First-principles data

Within r2SCAN+D4, Ge1 Sb1 Si2 (R-3m, no. 166) is found to have a density of 4.17 g/cm³ and an energy above competing phases of 74 meV/atom.

a-Al$_{0.69}$Ba$_{0.17}$Hf$_{0.14}$O$_{1.485}$ was studied in r2SCAN+rVV10 (remark: a learned potential made the glass; this method failed its lab check; its conductivities tend to be low), where its Allen-Feldman thermal conductivity (600 K) equals 0.947 W/(m K).

Within r2SCAN meta-GGA, Ca2 Ir12 Si7 (P-6, no. 174) is found to have a calculated band gap with spin-orbit coupling of 0.00 eV.

C$_{13}$H$_{11}$NOS (P2$_1$, no. 4) was studied in r2SCAN+rVV10, where its electron mass (along b) equals 2.2 m_e, its electron mass (along a) equals 3.9 m_e and its electron mass (normal to the ab plane) equals 28 m_e.

Within r2SCAN+rVV10 shifted to the HSE06 gap, C8H20Cl4O6Tc (Fdd2) is found to have a refractive index at long wavelengths of 1.70, an electronic permittivity of 2.88, a refractive index at 589 nm of 1.73, a birefringence at long wavelengths of 0.069, a birefringence at 589 nm of 0.082 and a Abbe number of 24.

Tl3Ga3Se4Te2 (Cm) was studied in r2SCAN+D3(BJ), where its volume equals 29.8 Å³ per atom.

Within r2SCAN meta-GGA, N12 P6 S1 Zn4 (I-43m, no. 217) is found to have an electrons per atom (filled shells, S 3p) of 5.2 and a band centre from the valence band top (filled shells, S 3p) of -2.06 eV.

MoSi2-type Ti$_2$Pd (I4/mmm, no. 139) was studied in r2SCAN meta-GGA, where its elastic constant (C11) equals 242 GPa, its elastic constant (C12) equals 100 GPa, its elastic constant (C13) equals 127 GPa, its elastic constant (C33) equals 182 GPa, its elastic constant (C44) equals 87.4 GPa and its elastic constant (C66) equals 69.9 GPa.

Measurements on the interface of Ge with GaP find a valence band offset of 0.8 eV (Ge's edge is the higher, photoemission). Within r2SCAN+rVV10 with dielectric-dependent hybrid r2SCAN band edges, GaP (110) with a Ge (110) overlayer is found to have a valence offset (film less substrate) of 1.24 eV.

Ba3Sr9Al4O16F4 (P422) was studied in r2SCAN meta-GGA (remark: signs depend on the cell's orientation), where its Pockels coefficient (r41) equals -0.24 pm/V.

Within r2SCAN meta-GGA, Eu1 H6 Ir1 Na1 (F-43m, no. 216) is found to have a site moments (Eu) of 6.75 μB.

Within r2SCAN+rVV10 and r2SCAN, SrZnSnSe4 (Ama2) is found to have a largest shear thickness coupling k2 of 0.7 %, a largest clamped film e31f of 0.13 C/m² and a largest harvesting figure of 0.16 GPa.

Within PBE0, Ca on Y's site next to Ge on Y's site in cubic Y2O3 (Ia-3) (remark: some electrons of Ca_Y–Ge_Y(-4) may be the host's own; some electrons of Ge_Y(-3) may be the host's own) is found to have a binding energy (positive if they attract) (Ca_Y(-1) + Ge_Y(-3) → Ca_Y–Ge_Y(-4)) of -0.64 eV.

α-ferrous molybdate was studied in HSE06 hybrid DFT, where its sizes of the largest moments within atomic spheres (Fe) equals 3.46 μB.

Within r2SCAN meta-GGA, Zr3Rh2PdIn2Al (Amm2) is found to have a unscreened plasma energy of free electrons of 2.84 eV, a least unscreened plasma energy over polarisations of 1.50 eV, a lowest plasmon of 14.25 eV, a sunlight absorbed by an opaque piece of 44 %, a daylight through a 10 nm film of 18 % and a width of hyperbolic range of 0.34 eV.

Cs1 P1 S5 V1 (P-1, no. 2) was studied in r2SCAN+rVV10, where its effective density of valence states at 300 K equals 1.4e+20 per cm³, its distance to the next valence band of its spin equals 0.61 eV and its distance to the valence top of the other spin equals 0.88 eV.